cubic Laves phase YCo$_2$ in Fd$\bar{3}$m, No. 227 by PBEsol -> cell volume 349.3 Å³, number of atoms in the cell 24, volume per atom 14.55 Å³
Ga3AlPAs3 in Pmm2 by GFN1-xTB (tight binding) -> cell volume V (8 atoms) 184.6 Å³
rhombohedral CdSb$_2$S$_4$ in R$\bar{3}$m, No. 166 by r²SCAN+D3(BJ) -> volume of the unit cell (hexagonal axes) 483.4 Å³, number of atoms in the cell 21
orthorhombic Mg$_3$CdSe$_4$ in Cmmm, No. 65 by r²SCAN -> cell volume 338.3 Å³, number of formula units Z 2
tetragonal Ti$_2$Au in I4/mcm, No. 140 by EAM (force field) -> cell volume V 228.0 Å³, number of atoms in the cell 12
orthorhombic Al$_2$CrO$_4$ in Imma, No. 74 by r²SCAN+U+rVV10 -> volume of the conventional unit cell (Z = 4) 271.0 Å³
orthorhombic Li$_2$MgSnSe$_4$ in Pmn2$_1$, No. 31 by r²SCAN+rVV10 -> unit-cell volume (16 atoms) 405.6 Å³
tetragonal CdF$_2$ (cadmium(II) fluoride) in P4$_2$/mnm, No. 136 by r²SCAN -> cell volume 91.55 Å³, number of atoms in the cell 6
orthorhombic BeHF in I2$_1$2$_1$2$_1$, No. 24 by optPBE-vdW -> cell volume V (12 atoms) 126.0 Å³, volume per atom 10.50 Å³
wurtzite magnesia by rSCAN -> unit-cell volume (4 atoms) 46.69 Å³
rhombohedral Ti$_2$InN in R3m, No. 160 by r²SCAN -> unit-cell volume (hexagonal axes) 172.3 Å³, number of formula units Z 3
orthorhombic NaBiS$_2$ (sodium bismuth sulfide) in Fdd2, No. 43 by MACE-MPA-0 (machine-learned potential) -> volume of the unit cell 785.3 Å³, number of atoms in the cell 32
orthorhombic LaYPd$_2$ in Amm2, No. 38 by SevenNet-0 (machine-learned potential) -> conventional cell volume (Z = 2) 193.5 Å³, volume per atom 24.19 Å³
wurtzite mercuric telluride by PBE -> unit-cell volume (4 atoms) 147.7 Å³, volume per atom 36.92 Å³
thortveitite-type In2Ge2O7 in C2/m by PBEsol -> unit cell volume (22 atoms) 286.5 Å³, volume per atom 13.02 Å³
rhombohedral InAlSe$_3$ in R$\bar{3}$c, No. 167 by PBE -> volume of the unit cell (hexagonal axes, 30 atoms) 707.4 Å³
Pd8AgZn2 in Immm by r²SCAN -> unit cell volume 335.3 Å³, number of atoms in the cell 22
Ba4Ca3ScSb4 in I-42m by HSE06 -> unit cell volume (24 atoms) 866.1 Å³
WAlSe4 in Cmmm by PET-OMAD-S (machine-learned potential) -> conventional cell volume 262.4 Å³, number of atoms in the cell 12
monoclinic MnPd$_3$Te$_8$ in C2/m, No. 12 by r²SCAN+rVV10 -> unit cell volume 598.6 Å³, number of formula units Z 2
cubic YMgCu$_4$ in F$\bar{4}$3m, No. 216 by r²SCAN -> unit cell volume (24 atoms) 368.4 Å³, volume per atom 15.35 Å³
hexagonal TiRu$_3$B$_2$ in P$\bar{6}$2m, No. 189 by r²SCAN -> volume of the unit cell (Z = 3) 203.4 Å³
hexagonal SrLaPt$_2$P$_2$ in P6$_3$/mmc, No. 194 by r²SCAN -> conventional cell volume (12 atoms) 259.3 Å³
KHgS in C2/m by MACE-MPA-0 (machine-learned potential) -> cell volume (Z = 4) 349.7 Å³
tetragonal Y$_4$Ge$_2$N in I4/mmm, No. 139 by r²SCAN -> cell volume V (Z = 2) 319.5 Å³
orthorhombic ScB$_2$P$_3$ in Cmcm, No. 63 by rev-vdW-DF2 -> unit cell volume 339.1 Å³, number of formula units Z 4
FeThI5Br in P1 by r²SCAN+U+rVV10 -> volume of the conventional unit cell 336.2 Å³, number of atoms in the cell 8
rutile stannic oxide in P4$_2$/mnm, No. 136 by CHGNet 0.3.0 (machine-learned potential) -> unit cell volume (6 atoms) 75.57 Å³
monoclinic Au$_2$SO$_3$ in P2$_1$/c, No. 14 by r²SCAN -> cell volume V 396.1 Å³, number of atoms in the cell 24
orthorhombic Y$_2$SiO$_5$ (YSO) in Pnma, No. 62 by r²SCAN -> unit cell volume 478.0 Å³, number of formula units Z 4
monoclinic C$_6$H$_8$N$_2$O$_6$ in C2/c, No. 15 by r²SCAN+rVV10 -> unit-cell volume 753.3 Å³, number of atoms in the cell 88
trigonal Pd$_3$AgCu$_2$ in P$\bar{3}$m1, No. 164 by HSE06 -> unit cell volume (6 atoms) 86.99 Å³